First-principles data

Task: estimate the PBEsol+DMFT result for WRu3 intermetallic (Pm-3m, #221).
Answer: electronic heat capacity coefficient 10.840 mJ/(mol K²)

Task: estimate the PBEsol+DMFT result for La2NiZn3 intermetallic (Pmm2, #25).
Answer: electronic heat capacity coefficient 13.044 mJ/(mol K²)

Q: What does PBEsol+DMFT give for Fe3GaAl2 intermetallic (P4/mmm, #123) (-3.6% isotropic strain within the (001) plane)?
A: The electronic heat capacity coefficient is 35.766 mJ/(mol K²).

Q: What does PBEsol+DMFT give for WRu2Ir intermetallic (P4/mmm, #123)?
A: The electronic heat capacity coefficient is 7.380 mJ/(mol K²).

Q: What does PBEsol+DMFT give for Sc3RuGa2Al3 (P-62m)?
A: The electronic heat capacity coefficient is 10.296 mJ/(mol K²).

Q: What does PBEsol+DMFT give for 1T-titanium(IV) telluride (TiTe2) (P-3m1, #164) (+1% uniaxial deformation along [1-100])?
A: The electronic heat capacity coefficient is 3.741 mJ/(mol K²).

Q: What does PBEsol+DMFT give for S1 Se3 Ta1 V1 (P3m1, #156)?
A: The electronic heat capacity coefficient is 14.340 mJ/(mol K²).

Q: What does PBEsol+DMFT give for C1 Cr1 N2 V2 (Fmmm, #69) (+1% isotropic strain within the (001) plane)?
A: The electronic heat capacity coefficient is 21.768 mJ/(mol K²).

Task: estimate the PBEsol+DMFT result for HfTiFe8Zn2 (P-4m2) (1 + 1 superlattice).
Answer: electronic heat capacity coefficient 143.9 mJ/(mol K²)

Task: estimate the PBEsol+DMFT result for scandium titanium boride (Sc2TiB6) (P6/mmm, #191).
Answer: electronic heat capacity coefficient 6.075 mJ/(mol K²)

Task: estimate the PBEsol+DMFT result for the (110) surface of Fe5Al4Si (P4/mmm) (4.0 Å film).
Answer: electronic heat capacity coefficient 157.9 mJ/(mol K²)

Task: estimate the PBEsol+DMFT result for Ge3 Ni1 S2 Te2 (R-3m, #166) (at the lattice parameters of SnGe3S2Te2).
Answer: electronic heat capacity coefficient 18.640 mJ/(mol K²)

Task: estimate the PBEsol+DMFT result for VAl (P21/m).
Answer: electronic heat capacity coefficient 5.084 mJ/(mol K²)

Q: What does PBEsol+DMFT give for CdV2S6 (C2/m)?
A: The electronic heat capacity coefficient is 5.499 mJ/(mol K²).

Q: What does PBEsol+DMFT give for Hf2Co4Ga3 intermetallic (C2/m, #12)?
A: The electronic heat capacity coefficient is 39.978 mJ/(mol K²).

Q: What does PBEsol+DMFT give for SrFe2SiP (I4mm) (on the lattice of CaFe2SiP)?
A: The electronic heat capacity coefficient is 9.720 mJ/(mol K²).

Task: estimate the PBEsol+DMFT result for MgLaNi2As2 (P-3m1).
Answer: electronic heat capacity coefficient 8.676 mJ/(mol K²)

Task: estimate the PBEsol+DMFT result for Zr3MoPt2 intermetallic (P4/mmm, #123).
Answer: electronic heat capacity coefficient 12.390 mJ/(mol K²)

Task: estimate the PBEsol+DMFT result for HfTiV2Si4 (Pmmm).
Answer: electronic heat capacity coefficient 16.040 mJ/(mol K²)

Q: What does PBEsol+DMFT give for titanium tantalum vanadium carbide (Ti2TaV3C4) (P-3m1, #164)?
A: The electronic heat capacity coefficient is 23.99 mJ/(mol K²).

Task: estimate the PBEsol+DMFT result for nickel tin nitride (Ni3SnN) (Pm-3m, #221) (-1.5% isotropic strain within the (111) plane).
Answer: electronic heat capacity coefficient 10.310 mJ/(mol K²)

Q: What does PBEsol+DMFT give for vanadium selenide (V5Se4) (I4/m, #87)?
A: The electronic heat capacity coefficient is 21.249 mJ/(mol K²).

Q: What does PBEsol+DMFT give for RuPtCuAl6 intermetallic (P4mm, #99)?
A: The electronic heat capacity coefficient is 8.208 mJ/(mol K²).

Q: What does PBEsol+DMFT give for Sc2CoRh3Sn2 intermetallic (Fmmm, #69) (-1.5% uniaxial deformation along [100])?
A: The electronic heat capacity coefficient is 15.632 mJ/(mol K²).